Computed values

According to HSE06, Mg on Si's site in Ag2MgSiS4 [I-4] has a (0/+1) charge transition level above the VBM of 0.11 eV, a (0/+1) charge transition level below the CBM of 2.82 eV, a (−1/0) charge transition level above the VBM of 0.61 eV, a (−1/0) charge transition level below the CBM of 2.32 eV, a (−2/−1) charge transition level above the VBM of 1.06 eV and a (−2/−1) charge transition level below the CBM of 1.87 eV.
At the r2SCAN with HSE06 band edges level, Mg on Ga's site in CuBeGaSe3 [Cm] shows a (−1/0) charge transition level above the VBM of 0.12 eV and a (−1/0) charge transition level below the CBM of 1.67 eV.
At the HSE06 level, O vacancy in MgMoO4·H2O [P-1] (site 2i at 0.41 0.03 0.22) (remark: further charges may be stable) shows a (0/+2) charge transition level above the VBM of 3.09 eV and a (0/+2) charge transition level below the CBM of 2.61 eV.
According to HSE06, Pb replacing Nb in amorphous niobium-oxygen (28.6 at.% Nb and 71.4 at.% O) (arithmetic mean over sites) (remark: this method failed its lab check; a learned potential made the glass) has a (−3/−1) charge transition level above the VBM of 2.36 eV, a (−3/−1) charge transition level below the CBM of 1.96 eV, a (−3/0) charge transition level above the VBM of 1.98 eV and a (−3/0) charge transition level below the CBM of 2.33 eV.
According to r2SCAN with HSE06 band edges, Mg replacing Sc in Al1 La2 O6 Sc1 [P21/c] has a (−1/0) charge transition level above the VBM of 0.72 eV and a (−1/0) charge transition level below the CBM of 5.19 eV.
According to r2SCAN with HSE06 band edges, the H interstitial in Ge1 O3 Sr1 [P-1] (remark: further charges may be stable) has a (−1/+1) charge transition level above the VBM of 3.98 eV and a (−1/+1) charge transition level below the CBM of 1.27 eV.
At the HSE06 level, antisite Cu on the Ba sublattice in orthorhombic BaCu2Se2 shows a (−1/0) charge transition level above the VBM of 0.03 eV, a (−1/0) charge transition level below the CBM of 1.66 eV, a (−3/−1) charge transition level above the VBM of 1.63 eV and a (−3/−1) charge transition level below the CBM of 0.06 eV.
At the r2SCAN with HSE06 band edges level, Se on As's site in SrGa2As2 [P2/m] (site 2n at 0.26 0.5 0.53) shows a (0/+1) charge transition level above the VBM of 0.82 eV and a (0/+1) charge transition level below the CBM of 0.01 eV.